{"compound": "Mg2Cu6P5", "space_group": "I4/mmm", "method": "DFT (r2SCAN)", "orbital-resolved DOS at E_F for Cu 3d (eV⁻¹ per Cu atom)": 0.11, "orbital-resolved DOS at E_F for P 3p (eV⁻¹ per P atom)": 0.29}
{"compound": "Li3Zn2", "space_group": "R-3m", "method": "DFT (r2SCAN)", "orbital-resolved DOS at E_F for Zn 3d (eV⁻¹ per Zn atom)": 0.005}
{"compound": "La4SiBiTe2", "space_group": "P2/m", "method": "r²SCAN+rVV10", "orbital-resolved DOS at E_F for Te 5p (eV⁻¹ per Te atom)": 0.053}
{"compound": "LuCoSn", "space_group": "Pnma", "method": "DFT (r2SCAN)", "orbital-resolved DOS at E_F for Lu 5d (eV⁻¹ per Lu atom)": 0.55, "orbital-resolved DOS at E_F for Lu 4f (eV⁻¹ per Lu atom)": 0.002, "orbital-resolved DOS at E_F for Co 3d (eV⁻¹ per Co atom)": 0.82, "orbital-resolved DOS at E_F for Sn 5s (eV⁻¹ per Sn atom)": 0.012, "orbital-resolved DOS at E_F for Sn 5p (eV⁻¹ per Sn atom)": 0.20}
{"compound": "TaCrRh6", "space_group": "P4/mmm", "method": "DFT (r2SCAN)", "orbital-resolved DOS at E_F for Ta 5d (eV⁻¹ per Ta atom)": 0.34, "orbital-resolved DOS at E_F for Cr 3d (eV⁻¹ per Cr atom)": 1.14, "orbital-resolved DOS at E_F for Rh 4d (eV⁻¹ per Rh atom)": 0.65}
{"compound": "LaCoGaN", "space_group": "P4/nmm", "method": "DFT (r2SCAN)", "orbital-resolved DOS at E_F for La 5d (eV⁻¹ per La atom)": 0.22, "orbital-resolved DOS at E_F for La 4f (eV⁻¹ per La atom)": 0.039, "orbital-resolved DOS at E_F for Co 3d (eV⁻¹ per Co atom)": 0.87, "orbital-resolved DOS at E_F for Ga 4s (eV⁻¹ per Ga atom)": 0.019, "orbital-resolved DOS at E_F for Ga 4p (eV⁻¹ per Ga atom)": 0.16, "orbital-resolved DOS at E_F for N 2p (eV⁻¹ per N atom)": 0.13}
{"compound": "Pu3Pd4", "space_group": "R-3", "method": "DFT (r2SCAN)", "orbital-resolved DOS at E_F for Pu 6d (eV⁻¹ per Pu atom)": 0.50, "orbital-resolved DOS at E_F for Pu 5f (eV⁻¹ per Pu atom)": 1.05, "orbital-resolved DOS at E_F for Pd 4d (eV⁻¹ per Pd atom)": 0.11}
{"compound": "Au3In2Ge", "space_group": "Cmc2_1", "method": "DFT (r2SCAN)", "orbital-resolved DOS at E_F for Au 5d (eV⁻¹ per Au atom)": 0.088, "orbital-resolved DOS at E_F for In 5s (eV⁻¹ per In atom)": 0.14, "orbital-resolved DOS at E_F for In 5p (eV⁻¹ per In atom)": 0.36, "orbital-resolved DOS at E_F for Ge 4s (eV⁻¹ per Ge atom)": 0.068, "orbital-resolved DOS at E_F for Ge 4p (eV⁻¹ per Ge atom)": 0.55}
{"compound": "Ba2NiPo3O12", "space_group": "R-3m", "method": "DFT (r2SCAN)", "orbital-resolved DOS at E_F for Ba 5d (eV⁻¹ per Ba atom)": 0.011, "orbital-resolved DOS at E_F for Ni 3d (eV⁻¹ per Ni atom)": 0.42, "orbital-resolved DOS at E_F for Po 6p (eV⁻¹ per Po atom)": 0.008, "orbital-resolved DOS at E_F for O 2p (eV⁻¹ per O atom)": 0.092}
{"compound": "Rh2GeP", "space_group": "Pmc2_1", "method": "DFT (r2SCAN)", "orbital-resolved DOS at E_F for Rh 4d (eV⁻¹ per Rh atom)": 0.16, "orbital-resolved DOS at E_F for Ge 4s (eV⁻¹ per Ge atom)": 0.022, "orbital-resolved DOS at E_F for Ge 4p (eV⁻¹ per Ge atom)": 0.088, "orbital-resolved DOS at E_F for P 3p (eV⁻¹ per P atom)": 0.12}
{"compound": "Mn2Pd8Al", "space_group": "C2/m", "method": "DFT (r2SCAN)", "orbital-resolved DOS at E_F for Mn 3d (eV⁻¹ per Mn atom)": 0.13, "orbital-resolved DOS at E_F for Pd 4d (eV⁻¹ per Pd atom)": 0.23, "orbital-resolved DOS at E_F for Al 3p (eV⁻¹ per Al atom)": 0.32}
{"compound": "La2Ru3Ge", "space_group": "R-3m", "method": "DFT (r2SCAN)", "orbital-resolved DOS at E_F for La 5d (eV⁻¹ per La atom)": 0.21, "orbital-resolved DOS at E_F for La 4f (eV⁻¹ per La atom)": 0.072, "orbital-resolved DOS at E_F for Ru 4d (eV⁻¹ per Ru atom)": 1.23, "orbital-resolved DOS at E_F for Ge 4s (eV⁻¹ per Ge atom)": 0.008, "orbital-resolved DOS at E_F for Ge 4p (eV⁻¹ per Ge atom)": 0.23}
{"compound": "V2CrIr9", "space_group": "P4/mmm", "method": "DFT (r2SCAN)", "orbital-resolved DOS at E_F for V 3d (eV⁻¹ per V atom)": 0.72, "orbital-resolved DOS at E_F for Cr 3d (eV⁻¹ per Cr atom)": 1.07, "orbital-resolved DOS at E_F for Ir 5d (eV⁻¹ per Ir atom)": 0.52}
{"compound": "KLi4Ag3Cl12", "space_group": "Im-3", "method": "DFT (r2SCAN)", "orbital-resolved DOS at E_F for Ag 4d (eV⁻¹ per Ag atom)": 1.32, "orbital-resolved DOS at E_F for Cl 3p (eV⁻¹ per Cl atom)": 0.88}
{"compound": "Sc7In3", "space_group": "Immm", "method": "DFT (r2SCAN)", "orbital-resolved DOS at E_F for Sc 3d (eV⁻¹ per Sc atom)": 0.69, "orbital-resolved DOS at E_F for In 5s (eV⁻¹ per In atom)": 0.004, "orbital-resolved DOS at E_F for In 5p (eV⁻¹ per In atom)": 0.15}
{"compound": "Y6ScS8", "space_group": "Fm-3m", "method": "DFT (r2SCAN)", "orbital-resolved DOS at E_F for Y 4d (eV⁻¹ per Y atom)": 0.57, "orbital-resolved DOS at E_F for Sc 3d (eV⁻¹ per Sc atom)": 1.12, "orbital-resolved DOS at E_F for S 3p (eV⁻¹ per S atom)": 0.060}